DFT results

## PtIrTe6 (R-3)
r2SCAN+rVV10 results
states at the Fermi level: 0.35 per eV per atom

## orthorhombic Ba2Ag5Ga4 (Fmmm)
r2SCAN results
interband ε2 (3 eV): 9.7
interband ε2 (5 eV): 4.3

## triclinic C8H14ClN3O4 (P-1)
r2SCAN+rVV10 shifted to the HSE06 gap results
onset of direct absorption at 1 per μm: 4.89 eV
computed onset above band gap: 0.14 eV
onset of direct absorption at 10 per μm: 5.52 eV
direct absorption at 589 nm: 0.00 per μm
efficiency of an ideal solar cell 0.5 μm thick by direct absorption: 0.0 %

## tetragonal CrMn2Ni (P4/mmm)
r2SCAN results
absorption of a small sphere in water (400 to 700 nm): 11 μm²/μm³
absorption of a small sphere in water (700 to 1350 nm): 6.4 μm²/μm³